Computed values

formula & space group & method & remark & result \\
\hline
Ba$_{2}$FeO$_{4}$ & I4/mmm, #139 & r2SCAN+U & - & principal EFG component V$_{zz}$ at the Ba site 1.01 ×10²¹ V/m²; quadrupole asymmetry parameter for barium 0.00; magnitude of the Ba quadrupole coupling constant 5.77 MHz; highest nuclear quadrupole resonance frequency of barium 2.88 MHz; principal EFG component V$_{zz}$ at the Fe site -5.39 ×10²¹ V/m²; quadrupole asymmetry parameter for iron 0.00 \\
Sr$_{2}$Bi$_{2}$Te$_{5}$ & P$\bar{3}$m1, #164 & G0W0 from HSE06 with spin-orbit coupling & - & E$_{inv}$ (G0W0, negative for inverted bands) 0.30 eV; G0W0 class margin 0.30 eV \\
Ba$_{3}$MgTiWO$_{9}$ & P6$_{3}$mc, #186 & r2SCAN shifted to the HSE06 gap & - & refractive index in the long-wavelength limit 2.06; ε$_{∞}$ 4.26; refractive index at 589 nm 2.11; birefringence in the long-wavelength limit 0.016; birefringence at 589 nm 0.017; ν$_{d}$ 29 \\
C$_{22}$H$_{34}$Al$_{2}$N$_{2}$ & P$\bar{1}$, #2 & r2SCAN+rVV10 & - & avg. Bader charge (N) -1.43 e; avg. Bader charge (H) 0.02 e; avg. Bader charge (Al) 2.39 e; avg. Bader charge (C) -0.12 e \\
Li2PbTeO6 & Pnn2 & r2SCAN+rVV10 & - & density ρ 6.47 g/cm^3; formation energy with respect to competing phases -5 meV per atom; cohesion energy 4.12 eV per atom \\
ordered Sr$_{0.5}$Ca$_{1.5}$HgGe & P$\bar{4}$m2, #115 & PBEsol & - & polycrystalline shear wave velocity 2.264 km s⁻¹; θ$_{D}$ from the mean sound velocity 253.0 K \\
CaNi$_{2}$Sb$_{2}$ & I4/mmm, #139 & r2SCAN & - & density of states at the Fermi level with spin-orbit coupling 0.45 per eV per atom \\
VSnSe$_{4}$ & P2/m, #10 & LDA & doubtful: it includes the strain energy of another functional's geometry & ΔH$_{mix}$ relative to SnSe$_{2}$ (P$\bar{3}$m1) and VSe$_{2}$ (P$\bar{3}$m1) 85.99 meV per atom \\